{"formula": "GaAl3Au2Rh4Mn2Ti4", "sg": "Fmm2, No. 42", "xc": "PBEsol", "unit cell volume [Å³]": 893.3, "number of formula units Z": 4}
{"formula": "RuSmGe", "sg": "P4/nmm, No. 129", "xc": "PBEsol", "unit cell volume (6 atoms) [Å³]": 120.2}
{"formula": "ReZnPb2O6", "sg": "I4/m, No. 87", "xc": "MACE-MPA-0 (machine-learned potential)", "volume of the unit cell [Å³]": 262.7, "number of formula units Z": 2, "volume per atom [Å³]": 13.13}
{"formula": "TaMoN2", "sg": "P-6m2", "xc": "PET-OMat-S (machine-learned potential)", "unit cell volume (Z = 1) [Å³]": 42.26}
{"formula": "TiHf3O8", "sg": "I-42m, No. 121", "xc": "SevenNet-0 (machine-learned potential)", "conventional cell volume (24 atoms) [Å³]": 264.7}
{"formula": "Zn3CdPt6", "sg": "P2_1/m, No. 11", "xc": "r2SCAN", "conventional cell volume (20 atoms) [Å³]": 299.2}
{"formula": "SnAu2Sb", "sg": "R3m, No. 160", "xc": "MACE-MPA-0 (machine-learned potential)", "conventional cell volume (hexagonal axes) [Å³]": 294.5, "number of atoms in the cell": 12, "volume per atom [Å³]": 24.54}
{"formula": "GaAl3N4", "sg": "P-4m2", "xc": "LDA", "unit-cell volume (8 atoms) [Å³]": 84.78}